Within r2SCAN+U, CoCaP₂O₇ [P-1] (absolute temperature 300 K) is found to have a median free path ℓ of the phonons that carry heat of 4.2 nm, a median speed of heat-carrying phonons of 2.8 km s⁻¹ and a median relaxation time of heat-carrying phonons of 1.5 ps.
Within r2SCAN+rVV10, Ga₄InAgTe₈ [C2] (absolute temperature 600 K) is found to have a median free path ℓ of the phonons that carry heat of 43 nm, a median speed of heat-carrying phonons of 1.6 km s⁻¹ and a median relaxation time of heat-carrying phonons of 20 ps.
Cs3Sc2Cl9 [R-3c] (at 300 K) was studied in r2SCAN+rVV10, where its median free path ℓ of the phonons that carry heat equals 9.5 nm, its median speed of heat-carrying phonons equals 1.7 km s⁻¹ and its median relaxation time of heat-carrying phonons equals 5.3 ps.
Within r2SCAN+U, Ba₂VO₉P₂ [C2/c] (absolute temperature 300 K) is found to have a median free path ℓ of the phonons that carry heat of 5.6 nm, a median speed of heat-carrying phonons of 2.2 km s⁻¹ and a median relaxation time of heat-carrying phonons of 2.6 ps.